Compound; Space group; Case; Method; Remark; Result
BaRhIrSi2; No. 119; -; r²SCAN; -; "Drude plasma frequency 3.26 eV; r.m.s. Fermi speed 6.31 ×10⁵ m/s; interconnect figure of merit ρλ 30.2 ×10⁻¹⁶ Ω m²; lowest plasma frequency ωp 2.80 eV; maximum Drude plasma frequency 4.03 eV; resistivity–mean free path product along the best axis 22.7 ×10⁻¹⁶ Ω m²"
Ca3MoO6; No. 14; conduction-band electrons; HSE06+SOC; -; "S at carrier concentration 1e+18 cm⁻³ and T = 300 K -556 μV K⁻¹; S at carrier concentration 1e+19 cm⁻³ and T = 300 K -361 μV K⁻¹; S at carrier concentration 1e+20 cm⁻³ and T = 300 K -193 μV K⁻¹; S at carrier concentration 1e+21 cm⁻³ and T = 300 K -92 μV K⁻¹"
Rb3K5Br8; No. 166; -; r2SCAN+rVV10; -; "nearest-neighbour K–Br distance 3.27 Å; nearest-neighbour Rb–Br distance 3.39 Å"
InBPSb; No. 25; -; GGA-PBEsol; -; heat of formation 0.0 eV per atom
Zr4VC3N2; R-3m; -; MS-B86bl; doubtful: it includes the strain energy of another functional's geometry; heat of formation -1.1 eV per atom
Zr2PdIn; No. 123; -; GGA-PBEsol; -; "frequency of the lowest Γ-point optical mode (negative values denote imaginary frequencies) 93.97 cm⁻¹; basal-plane resistivity due to electron-phonon scattering at 300 K 25.64 micro-ohm cm; c-axis ρe-ph at 300 K 22.96 micro-ohm cm; λ 0.400; conduction-electron mean free path at 300 K 5.861 nm"
MnGeOTe; P21/m; -; HSE06; -; "computed direct band gap 1.82 eV; computed Eg^SOC 1.29 eV"
vertical hafnium nitride iodide/In2Se3-oct heterostructure of monolayers; -; -; HSE06 with r2SCAN's spin-orbit shift; unreliable, as it has next to no gap; "computed energy gap of In2Se3-oct 1.50 eV; computed energy gap of HfNI 1.37 eV"